Simulation summary

At the HSE06 level, PtTeBr2 [P-1] shows a calculated E$_g$ of 1.18 eV.
According to LDA, ordered YMo$_{0.5}$W$_{0.5}$O$_4$ [C2] has an average DOS within approximately ±0.4 eV of the Fermi level of 0.411 states/eV per atom, a spin polarization P close to the Fermi level of 7.86 % and a maximum site-projected spin moment of 1.120 Bohr magnetons.
At the HSE06 level, Co$_2$Ni$_2$PdPt [Imm2] shows a net magnetization of 1.17 Bohr magnetons per atom.
According to r2SCAN, CoGaMnPt [F$\bar{4}$3m] has a B$_0$ of 181 GPa.